First-principles data

r²SCAN with spin–orbit coupling gives C16H8O10V2 [No. 98] an orbital moments (spins along c, V) of -0.033 μB and an orbital moments (spins along a, V) of -0.027 μB.

r²SCAN with spin–orbit coupling gives InSn4V [No. 124] an orbital moments (spins along c, V) of -0.040 μB and an orbital moments (spins along a, V) of -0.042 μB.

r²SCAN with spin–orbit coupling gives CrRhPt14 [P4/mmm] an orbital moments (spins along c, Cr) of 0.110 μB, an orbital moments (spins along c, Rh) of -0.003 μB, an orbital moments (spins along [110], Cr) of 0.140 μB and an orbital moments (spins along [110], Rh) of -0.005 μB.

r²SCAN with spin–orbit coupling predicts that SrCoAuP [P4/nmm] has an orbital moments (spins along c, Co) of 0.008 μB.

r²SCAN with spin–orbit coupling predicts that Co2TiIn [P4/mmm] has an orbital moments (spins along c, Co) of 0.041 μB and an orbital moments (spins along a, Co) of 0.051 μB.

r²SCAN with spin–orbit coupling gives Co2LaZn [No. 166] an orbital moments (spins along c, Co) of 0.065 μB and an orbital moments (spins along a, Co) of 0.079 μB.

r²SCAN with spin–orbit coupling gives Al2Cr3V [No. 99] an orbital moments (spins along c, V) of -0.023 μB and an orbital moments (spins along a, V) of -0.017 μB.

r²SCAN with spin–orbit coupling predicts that CLaMn [No. 129] has an orbital moments (spins along c, La) of -0.005 μB and an orbital moments (spins along a, La) of -0.002 μB.

r²SCAN with spin–orbit coupling predicts that Co2TaZn [No. 225] has an orbital moments (spins along c, Co) of 0.064 μB and an orbital moments (spins along a, Co) of 0.059 μB.

r²SCAN with spin–orbit coupling gives HfFeCo [Imma] an orbital moments (spins along c, Fe) of 0.057 μB, an orbital moments (spins along c, Co) of 0.101 μB, an orbital moments (spins along b, Fe) of 0.048 μB and an orbital moments (spins along b, Co) of 0.095 μB.

r²SCAN with spin–orbit coupling predicts that CoGeLi4O6 [No. 5] has an orbital moments (spins along [1 0 −0.87], Co) of -0.004 μB and an orbital moments (spins along [0.96 0 1], Co) of 0.048 μB.

r²SCAN with spin–orbit coupling gives CrFeMn2N [No. 123] an orbital moments (spins along a, N) of 0.000 μB.